Crystal; Symmetry; Method; Remark; Result
TmCuB5O10; No. 72; r2SCAN+U; 4f levels left out; "ΔE_hull 20 meV per atom; density ρ 4.51 g/cm3; M_tot (excl. 4f) 1 μB per formula unit"
a-Al2O3/Lu3Mo interface; -; r2SCAN with HSE06 band edges; "a learned potential made the glass; doubtful"; p-type Schottky barrier height 5.087 eV